Calculated properties

At the r2SCAN level, amorphous W-Al-Zr (21 at.% Al and 21 at.% Zr, balance W) (remark: a learned potential made the glass) shows a vibrational entropy at 300 K of 4.14 k_B per atom and a zero-point energy of 31.5 meV/atom. At the r2SCAN level, Li4Sr3Si2N6 (C2/m) shows a vibrational entropy (50 K) of 20 J/(mol K), a vibrational entropy (100 K) of 64 J/(mol K), a vibrational entropy (200 K) of 168 J/(mol K), a vibrational entropy (298 K) of 262 J/(mol K), a vibrational entropy (600 K) of 480 J/(mol K) and a vibrational entropy (1000 K) of 660 J/(mol K). At the r2SCAN level, LaCu2 (P6/mmm) shows an isochoric heat capacity (50 K) of 35.4 J/(mol K), an isochoric heat capacity (100 K) of 59.4 J/(mol K), an isochoric heat capacity (200 K) of 70.5 J/(mol K), an isochoric heat capacity (298 K) of 72.9 J/(mol K), an isochoric heat capacity (600 K) of 74.4 J/(mol K) and an isochoric heat capacity (1000 K) of 74.7 J/(mol K). According to r2SCAN, Cu2FeSiS4 (I-42m) has an isochoric heat capacity (50 K) of 44.0 J/(mol K), an isochoric heat capacity (100 K) of 94.4 J/(mol K), an isochoric heat capacity (200 K) of 152.0 J/(mol K), an isochoric heat capacity (298 K) of 174.4 J/(mol K), an isochoric heat capacity (600 K) of 192.8 J/(mol K) and an isochoric heat capacity (1000 K) of 196.8 J/(mol K).